## Mg3Zr5 (Pmm2, no. 25)
r2SCAN results
number of interstitial electrons per formula unit: 0.10

## Ca2BiH (P4/nmm, no. 129)
r2SCAN results
conduction-band effective mass: 0.49 m_0

## PbZn3Te4 (P-43m)
PBEsol results
formation energy: -0.24 eV/atom

## RbLuAs2S7 (C2, no. 5)
r²SCAN+rVV10 results
As–S nearest-neighbor distance: 2.14 Å
Lu–S nearest-neighbor distance: 2.66 Å
Rb–S nearest-neighbor distance: 3.50 Å

## defect chalcopyrite zinc gallium telluride
r²SCAN+rVV10 and r²SCAN results
effective e_33 along the optimum direction: 0.07 C/m²
maximum longitudinal piezoelectric strain constant: 1.2 pC/N
largest piezoelectric shear constant d: 2.6 pC/N
magnitude of the hydrostatic piezoelectric coefficient d_h: 0.0 pC/N
maximum longitudinal piezoelectric voltage coefficient: 11.8 mV m/N
maximum piezoelectric coupling k² for the thickness mode: 0.1 %

## AuSn(10-11) [P6_3/mmc] on top of TiN(100) [Fm-3m]
r²SCAN+rVV10 results
work of separation: 1.14 J/m2
minimum interfacial distance: 2.35 Å

## osmium oxypentafluoride (Pnma, no. 62)
r²SCAN+rVV10 results
magnitude of the Os spin magnetic moment with spin-orbit coupling: 0.35 Bohr magnetons
total spin moment M_spin with spin–orbit coupling (SOC): 0.96 μB per formula unit

## Sr2LaGa11O20 (Cm, no. 8)
HSE06 results
calculated VBM–CBM gap: 4.56 eV